formula, space group, theory, hole Fröhlich coupling constant, E_bind of the hole polaron [meV], effective mass of the hole polaron [m0], average ħω_LO [meV]
Ca2MgSe3, Immm, DFT (r2SCAN), 2.41, 68, 1.1, 27